Calculated properties

1. Tl2CdFeCl6 (P4mm, no. 99): r2SCAN+U+rVV10 shifted to the HSE06 gap refractive index extrapolated to infinite wavelength 2.00, ε∞ 4.01, refractive index at 589 nm 2.06, optical birefringence (λ → ∞) 0.018, refractive-index anisotropy at 589 nm 0.023, Abbe number Vd 24